Calculated properties

When the (100) surface of Ni2GeO4 [Fd-3m] is calculated with band alignment (HSE06, as a correction to r2SCAN+U) (remark: about 0.9 eV less on a face of like energy), the Ev(GaAs) − Ev at the HSE06 level is 2.96 eV.